Simulation summary

SmB2C2 (space group P4/mbm); r²SCAN; volume 10.7 Å³ per atom
BiRh$_2$Hf$_2$Sb (space group Pm); r²SCAN; mean Bader charge (Hf) 1.69 e; mean Bader charge (Rh) -1.39 e; mean Bader charge (Bi) -0.30 e; mean Bader charge (Sb) -0.30 e